DFT results

1. Mg2TiNiH6 in P4/mmm: r2SCAN+rVV10 net spin moment 0.00 μB/atom
2. Ba2Cd2BiSb3 in P-4m2: r2SCAN+rVV10 mean atomic volume 32.3 Å3/atom
3. ScYN2 in R3m: PET-OMat-S+D3(BJ) (machine-learned potential) E_form -1.65 eV atom⁻¹
4. wurtzite AlN, (10-10) in-plane biaxial strain of +1%, no out-of-plane cell relaxation: PBE+D4 hole effective mass m_h* harmonically averaged over directions 0.659 m_e, strain energy per atom 2.944 meV atom⁻¹, average in-plane normal stress (+ tensile, − compressive) 4.623 GPa
5. Ni2CuAg3 in Amm2: r2SCAN+rVV10 (remark: doubtful: it includes the strain energy of another functional's geometry) E_form 0.22 eV atom⁻¹
6. CaGaSn in Pnma: r²SCAN E_form -0.51 eV atom⁻¹
7. HfC in Fm-3m, on the lattice of TaC: GGA-PBEsol bulk resistivity at room temperature 8.8 μΩ-cm [measured: unstrained HfC (Fm-3m): resistivity = 37 μΩ cm (298 K)]
8. CsSrAl5Ge in P4/nmm: r2SCAN+rVV10 crystal density 3.61 g/cm3, decomposition energy (negative if stable) 9 meV atom⁻¹, cohesive energy E_c 3.44 eV atom⁻¹, density of states at the Fermi level 0.25 per eV per atom